| formula | space group | method | bulk elastic modulus [GPa] |
|---|---|---|---|
| Zr6Pd16Ge7 | Fm-3m | DFT-r2SCAN | 173 |